First-principles data

Crystal  Space group  System  Functional  Result
Na2TiO3  Imm2  -  PBEsol+DMFT  largest screened d-shell local moment in the paramagnetic phase 0.022 μ_B; highest instantaneous on-site magnetic moment of the d electrons 1.200 μ_B
In3GaP3As  Amm2  +3% biaxial strain in the (001) plane  r2SCAN  lowest zone-center optical phonon frequency (negative if imaginary) 54.14 cm^-1
Ba2InAsS5  Cmc21  negative charge carriers (e⁻)  HSE06 + spin-orbit coupling  Seebeck coefficient S at T = 600 K and doping concentration 1e+18 cm⁻³ -640 μV K⁻¹; Seebeck coefficient S at T = 600 K and doping concentration 1e+19 cm⁻³ -442 μV K⁻¹; Seebeck coefficient S at T = 600 K and doping concentration 1e+20 cm⁻³ -246 μV K⁻¹; Seebeck coefficient S at T = 600 K and doping concentration 1e+21 cm⁻³ -58 μV K⁻¹
La2PtCuSn4  Amm2  -  r2SCAN  La 5d contribution to N(EF) in states per eV per La atom 0.45; La 4f contribution to N(EF) in states per eV per La atom 0.086; Pt 5d contribution to N(EF) in states per eV per Pt atom 0.17; Cu 3d contribution to N(EF) in states per eV per Cu atom 0.076; Sn 5s contribution to N(EF) in states per eV per Sn atom 0.034; Sn 5p contribution to N(EF) in states per eV per Sn atom 0.20
MnTeO3  Pnma  -  r2SCAN+U  compression modulus 86 GPa
inverse weberite MnGaF5·2H2O  -  -  r2SCAN+U  bulk/shear modulus ratio 2.05; vl 5.68 km/s; transverse elastic wave velocity vt 3.09 km/s; mean sound velocity vm 3.44 km/s; Debye temperature θD 471 K; minimal lattice thermal conductivity (k_min) 1.4 W/mK
CrGa2Al8  C2/m  -  r2SCAN  unsigned quadrupole coupling constant (QCC) of Ga 6.10 MHz; highest pure quadrupole resonance frequency of gallium 3.06 MHz
Tb4Mg3Co2  P2/m  -  r2SCAN  net magnetic moment excluding 4f moments 0.00 μB per formula unit
Hf4GeC2  Cmcm  -  r2SCAN  bare Drude plasma energy 3.52 eV; minimum principal-axis bare plasma energy ħω_p,min 2.79 eV; energy of the lowest plasmon mode 19.72 eV; solar absorptance αs (opaque) 51 %; VLT (10 nm film) 33 %; hyperbolic bandwidth 0.00 eV
ZnPdPt2O6  Cmmm  at a temperature of 600 K  r2SCAN  50% thermal conductivity accumulation frequency at 100 nm grain size 116 cm^-1; 90% thermal conductivity accumulation frequency at 100 nm grain size 409 cm^-1
K2MgV2O7  P42/mnm  -  HSE06  computed lowest direct bandgap 5.32 eV; computed Eg^SOC 5.32 eV
cubic SrMg(111)/cubic Rh2P(111)  -  -  r2SCAN+rVV10  work of interfacial separation 2.31 J/m2; shortest distance across the interface 2.62 angstrom; ΔΦ (SrMg relative to Rh2P) -1.65 eV
Cu2As deposited on GaN(0001)  -  -  r2SCAN  specific interface energy γi 1.23 J/m2
Sc3NiCu2  Cmmm  -  r2SCAN  NN Sc–Ni separation 2.73 angstrom; NN Sc–Cu separation 2.77 angstrom
BaAu2SiTe4  I-42m  -  r2SCAN+rVV10  Vzz(Te) -45.8 ×10²¹ V/m²; EFG asymmetry (Te) 0.63
Mg6ZnIn2  P-62m  -  r2SCAN  L* (CIELAB colour) 92; CIE 1976 a* coordinate 0.00; CIE b* -1; metric chroma C*ab 1
CaLaPd4Si4  P4/mmm  -  r2SCAN  average Ca Bader charge 1.43 e; average La Bader charge 1.58 e; average Pd Bader charge -0.78 e; average Si Bader charge 0.03 e
MgV6O15  Cm  -  r2SCAN+U  magnetic polarization J 0.090 T; spin polarization P at the Fermi energy 100 %
La2Cu3ZnGa4  P-4m2  -  r2SCAN  mean atomic volume 18.6 Å3/atom
Rh2HfIn  P4/mmm  -  r2SCAN  N(EF) 0.40 per eV per atom
film of trigonal SrMg2Bi2(0001) on tetragonal SnO2(100)  -  -  r2SCAN+rVV10 with HSE06 band edges  barrier height for holes going from SrMg2Bi2 to SnO2 3.88 eV; barrier height for electrons going from SnO2 to SrMg2Bi2 1.59 eV
CsSnS3  P-1  neutral missing S atom (v_S), 2i site at (0.17, 0.61, 0.61), S-rich conditions  r2SCAN+rVV10  E_f (unrelaxed) 1.73 eV; ΔM_net 0.0 μ_B
Rb2MnHCl6  I4/mmm  -  r2SCAN+U+rVV10  separation of the two highest valence bands in the VBM spin channel 0.26 eV
Ag2Te2Se  P-1  -  r2SCAN+rVV10  formation energy from the elements 0.02 eV/atom
ScAuGe  F-43m  +1.6% uniaxial strain along [111]  GW (G0W0@HSE06)  computed minimum direct band gap 1.072 eV
Fe13Ge3(110) surface  Pm-3m  -  r2SCAN  surface energy 1.95 J/m2
GeB2O5  P1  -  r2SCAN+rVV10 shifted to the HSE06 gap  refractive index at 589 nm at 52° to the c axis 1.51; refractive index at 589 nm for light polarized at 48° to b 1.59; 589 nm refractive index along an indicatrix axis inclined at 34° to a 1.61
Sc2Ir2Ga3Ge  Cm  -  r2SCAN  reflectance at 450 nm 46 %; reflectance at 550 nm 48 %; reflectance at 633 nm 56 %; reflectance at 650 nm 57 %
AgCuGa2SeSTe2  P1  -  optB88-vdW+U  conduction-band effective mass 0.07 m_e
La2GaSi  P21/m  -  r2SCAN  compression modulus 60 GPa
Ba3Y3ScTe8  R-3m  -  r2SCAN+rVV10  Fermi-level density of states g(EF) in the presence of SOC 0.34 per eV per atom
Zr2MnRu  Fm-3m  -  r2SCAN  NN Zr–Mn separation 2.85 angstrom; NN Zr–Ru separation 2.85 angstrom